Calculated properties

Task: estimate the HSE06 result for tetragonal CsRbK₂OI₂ [I4mm].
Answer: cell volume V 553.8 Å³, number of atoms in the cell 14 and volume per atom 39.56 Å³

Q: What does mBEEF give for tetragonal Ag₃CuCl₄ [I4̄2m]?
A: The cell volume V is 416.7 Å³ and the number of atoms in the cell is 16.

Q: What does MS0 give for monoclinic NaSr₂LaSe₄ [P2/m]?
A: The cell volume V is 237.1 Å³ and the number of formula units Z is 1.

Q: What does HISS give for tetragonal HfSiC₂ [P4̄m2]?
A: The cell volume V is 51.78 Å³, the number of atoms in the cell is 4 and the volume per atom is 12.94 Å³.